Simulation summary

| Formula | Space group | Theory | Unit cell volume (hexagonal axes) [Å³] | Number of formula units Z |
|---|---|---|---|---|
| MoB₄ | R3̄m | LDA | 119.9 | 3 |